First-principles data

| Compound | Space group | System | Theory | Remark | Zero-phonon line energy E_ZPL for capture of a hole by the defect with charge +1 [eV] | Reorganization energy for hole capture by the q = +1 defect [eV] | Mean phonon energy Eph for capture of a hole by the +1 charge state [meV] | Lower-bound Huang-Rhys factor for capture of a hole by the defect with charge +1 | Classical nonradiative hole-trapping barrier (defect charge +1 before capture) [eV] |
|---|---|---|---|---|---|---|---|---|---|
| SrBi2O4 | C2/m | O vacancy, site 4i at 0.33 0 0.58 | r2SCAN+rVV10 with HSE06 band edges | further charges may be stable | 2.24 | 1.73 | 23 | 73.8 | 0.04 |